Calculated properties

compound  space group  theory  volume of the conventional unit cell [Å³]  number of formula units Z  volume per atom [Å³]
Sr<sub>2</sub>SnAgN  P4/mmm  r2SCAN+SOC  124.0  1  24.81